Simulation summary

| Compound | Symmetry | System | Theory | Result |
|---|---|---|---|---|
| monoclinic C$_{8}$H$_{13}$ClN$_{2}$O$_{4}$Pd | P2$_{1}$/m, no. 11 | - | r²SCAN+rVV10 | calculated least direct gap 4.16 eV |
| Hg2Au3In3Te8 | P-4 | - | r²SCAN+rVV10 | magnetic moment 0.0 μB/atom |
| tetragonal Li$_{3}$O$_{4}$Pa | I4/mmm, no. 139 | - | DFT (r2SCAN) | electron mass (in the ab plane) 14 m_e |
| orthorhombic MoNbPt$_{6}$ | Pmm2, no. 25 | - | DFT (r2SCAN) | nearest neighbours (Mo–Pt) 2.73 Å; nearest neighbours (Pt–Pt) 2.73 Å; nearest neighbours (Nb–Pt) 2.76 Å |
| orthorhombic AlO$_{8}$RuSr$_{4}$ | Cmmm, no. 65 | - | r²SCAN shifted to the HSE06 gap | refractive index at 589 nm (along a) 2.38; refractive index at 589 nm (along b) 2.19; refractive index at 589 nm (along c) 2.37 |
| hexagonal Cl$_{2}$GdH | P6$_{3}$/mmc, no. 194 | - | r²SCAN+rVV10 shifted to the HSE06 gap | refractive index at 589 nm (across c) 1.99; refractive index at 589 nm (along c) 1.87 |
| rhombohedral AuO$_{2}$Sb | R$\bar{3}$m, no. 166 | -1% biaxial strain in the (0001) plane | hybrid DFT (HSE06) | calculated band gap 0.8 eV |
| ScHfB4 | Pmma | (014) surface | DFT (r2SCAN) | work function 4.0 eV |